Simulation summary

r2SCAN run on Mg4PdIn2 (space group Cmmm) finished: bare conduction-electron plasma energy Ep = 5.55 eV, minimum unscreened plasma energy over polarizations = 5.07 eV, first (lowest) plasmon energy = 11.65 eV, −ε1/ε2 at 633 nm = 0.37, total solar absorptance of an opaque surface = 29 %, light transmittance τv of a 10 nm layer = 20 %
r2SCAN run on MgZn11Ga (space group C2/m, #12) finished: bare conduction-electron plasma energy Ep = 6.64 eV, minimum unscreened plasma energy over polarizations = 6.21 eV, first (lowest) plasmon energy = 12.23 eV, −ε1/ε2 at 633 nm = 1.2, total solar absorptance of an opaque surface = 17 %, light transmittance τv of a 10 nm layer = 10 %
r2SCAN run on MoGe (space group P2_13, #198) finished: bare conduction-electron plasma energy Ep = 3.75 eV, first (lowest) plasmon energy = 21.53 eV, total solar absorptance of an opaque surface = 47 %, light transmittance τv of a 10 nm layer = 22 %, mean imaginary dielectric constant ε₂ due to interband transitions at wavelengths of 800 to 2500 nm = 34
r2SCAN run on TaNb2 (space group I4/mmm, #139) finished: bare conduction-electron plasma energy Ep = 8.23 eV, minimum unscreened plasma energy over polarizations = 7.66 eV, first (lowest) plasmon energy = 13.60 eV, −ε1/ε2 at 633 nm = 0.17, total solar absorptance of an opaque surface = 31 %, light transmittance τv of a 10 nm layer = 28 %
r2SCAN+rVV10 run on Ba2GaBi4 (space group I4/mmm, #139) finished: bare conduction-electron plasma energy Ep = 5.69 eV, minimum unscreened plasma energy over polarizations = 2.10 eV, first (lowest) plasmon energy = 10.38 eV, −ε1/ε2 at 633 nm = 0.98, total solar absorptance of an opaque surface = 30 %
r2SCAN run on CrCu4Sn (space group F-43m, #216) finished: bare conduction-electron plasma energy Ep = 3.41 eV, first (lowest) plasmon energy = 14.37 eV, −ε1/ε2 at 633 nm = 0.29, total solar absorptance of an opaque surface = 37 %, light transmittance τv of a 10 nm layer = 15 %, mean imaginary dielectric constant ε₂ due to interband transitions at wavelengths of 800 to 2500 nm = 35
r2SCAN run on ordered LaIn0.8Al0.2 (space group P4/mmm, #123) finished: bare conduction-electron plasma energy Ep = 3.00 eV, minimum unscreened plasma energy over polarizations = 2.71 eV, first (lowest) plasmon energy = 11.62 eV, −ε1/ε2 at 633 nm = 0.11, total solar absorptance of an opaque surface = 38 %, light transmittance τv of a 10 nm layer = 20 %
r2SCAN run on LaNi2SbAs (space group P4/nmm, #129) finished: bare conduction-electron plasma energy Ep = 3.61 eV, minimum unscreened plasma energy over polarizations = 2.44 eV, first (lowest) plasmon energy = 15.63 eV, total solar absorptance of an opaque surface = 47 %, light transmittance τv of a 10 nm layer = 29 %, hyperbolic bandwidth = 0.00 eV
r2SCAN run on AgIn6Sn (space group P-1, #2) finished: bare conduction-electron plasma energy Ep = 6.00 eV, minimum unscreened plasma energy over polarizations = 5.64 eV, first (lowest) plasmon energy = 11.06 eV, −ε1/ε2 at 633 nm = 1.6, total solar absorptance of an opaque surface = 17 %, light transmittance τv of a 10 nm layer = 19 %
r2SCAN run on NbRuSi (space group Ima2, #46) finished: bare conduction-electron plasma energy Ep = 2.05 eV, minimum unscreened plasma energy over polarizations = 1.34 eV, first (lowest) plasmon energy = 22.84 eV, total solar absorptance of an opaque surface = 43 %, light transmittance τv of a 10 nm layer = 15 %, hyperbolic bandwidth = 0.00 eV
r2SCAN+rVV10 run on La2Te (space group Cmcm) finished: bare conduction-electron plasma energy Ep = 3.25 eV, minimum unscreened plasma energy over polarizations = 1.77 eV, first (lowest) plasmon energy = 2.67 eV, spectral width of the transmission window above the plasmon = 0.00 eV, −ε1/ε2 at 633 nm = 0.41, total solar absorptance of an opaque surface = 44 %
r2SCAN run on PdPt2Cu (space group P4/mmm, #123) finished: bare conduction-electron plasma energy Ep = 6.89 eV, minimum unscreened plasma energy over polarizations = 6.11 eV, first (lowest) plasmon energy = 21.58 eV, −ε1/ε2 at 633 nm = 0.87, total solar absorptance of an opaque surface = 25 %, light transmittance τv of a 10 nm layer = 21 %
r2SCAN run on Nb2Te (space group C2/m, #12) finished: bare conduction-electron plasma energy Ep = 2.15 eV, minimum unscreened plasma energy over polarizations = 1.91 eV, first (lowest) plasmon energy = 20.68 eV, total solar absorptance of an opaque surface = 44 %, light transmittance τv of a 10 nm layer = 21 %, hyperbolic bandwidth = 0.00 eV
r2SCAN run on Zr6In5Ga (space group Immm, #71) finished: bare conduction-electron plasma energy Ep = 4.38 eV, minimum unscreened plasma energy over polarizations = 3.50 eV, first (lowest) plasmon energy = 14.50 eV, total solar absorptance of an opaque surface = 47 %, light transmittance τv of a 10 nm layer = 28 %, hyperbolic bandwidth = 0.00 eV
r2SCAN run on Ca5Ga6 (space group Cmmm) finished: bare conduction-electron plasma energy Ep = 3.43 eV, minimum unscreened plasma energy over polarizations = 2.10 eV, first (lowest) plasmon energy = 12.34 eV, −ε1/ε2 at 633 nm = 0.24, total solar absorptance of an opaque surface = 47 %, light transmittance τv of a 10 nm layer = 33 %
r2SCAN run on Sc2MgPt4Ga (space group P4/mmm, #123) finished: bare conduction-electron plasma energy Ep = 6.07 eV, minimum unscreened plasma energy over polarizations = 2.28 eV, first (lowest) plasmon energy = 12.38 eV, −ε1/ε2 at 633 nm = 0.60, total solar absorptance of an opaque surface = 33 %, light transmittance τv of a 10 nm layer = 36 %
r2SCAN run on YPdAuSi2 (space group I-4m2, #119) finished: bare conduction-electron plasma energy Ep = 5.46 eV, minimum unscreened plasma energy over polarizations = 4.98 eV, first (lowest) plasmon energy = 15.13 eV, −ε1/ε2 at 633 nm = 0.05, total solar absorptance of an opaque surface = 44 %, light transmittance τv of a 10 nm layer = 34 %
r2SCAN run on La2Cu6P3 (space group P-62m, #189) finished: bare conduction-electron plasma energy Ep = 3.27 eV, minimum unscreened plasma energy over polarizations = 3.12 eV, first (lowest) plasmon energy = 14.97 eV, total solar absorptance of an opaque surface = 52 %, light transmittance τv of a 10 nm layer = 31 %, hyperbolic bandwidth = 0.00 eV
r2SCAN run on NiSiAsP2 (space group Cm) finished: bare conduction-electron plasma energy Ep = 4.35 eV, minimum unscreened plasma energy over polarizations = 3.56 eV, first (lowest) plasmon energy = 19.65 eV, total solar absorptance of an opaque surface = 52 %, light transmittance τv of a 10 nm layer = 26 %, hyperbolic bandwidth = 0.00 eV
r2SCAN+rVV10 run on ScZrSb2 (space group I4_1/amd, #141) finished: bare conduction-electron plasma energy Ep = 3.94 eV, minimum unscreened plasma energy over polarizations = 3.04 eV, first (lowest) plasmon energy = 16.28 eV, total solar absorptance of an opaque surface = 54 %, light transmittance τv of a 10 nm layer = 31 %, hyperbolic bandwidth = 0.00 eV
r2SCAN run on HfV4Mo (space group F-43m, #216) finished: bare conduction-electron plasma energy Ep = 3.00 eV, first (lowest) plasmon energy = 10.13 eV, total solar absorptance of an opaque surface = 37 %, light transmittance τv of a 10 nm layer = 11 %, mean imaginary dielectric constant ε₂ due to interband transitions at wavelengths of 800 to 2500 nm = 47
r2SCAN run on Y2PdCu3Ge4 (space group P-4m2, #115) finished: bare conduction-electron plasma energy Ep = 4.83 eV, minimum unscreened plasma energy over polarizations = 4.28 eV, first (lowest) plasmon energy = 15.40 eV, −ε1/ε2 at 633 nm = 0.19, total solar absorptance of an opaque surface = 38 %, light transmittance τv of a 10 nm layer = 28 %
r2SCAN run on Ca3LaB24 (space group Cmmm, #65) finished: bare conduction-electron plasma energy Ep = 3.13 eV, minimum unscreened plasma energy over polarizations = 2.46 eV, first (lowest) plasmon energy = 1.15 eV, interband absorption onset energy = 2.18 eV, spectral width of the transmission window above the plasmon = 1.03 eV, total solar absorptance of an opaque surface = 68 %
r2SCAN run on Sr2MgRh4Sb3 (space group P-4m2, #115) finished: bare conduction-electron plasma energy Ep = 3.40 eV, minimum unscreened plasma energy over polarizations = 3.11 eV, first (lowest) plasmon energy = 13.73 eV, −ε1/ε2 at 633 nm = 0.07, total solar absorptance of an opaque surface = 43 %, light transmittance τv of a 10 nm layer = 33 %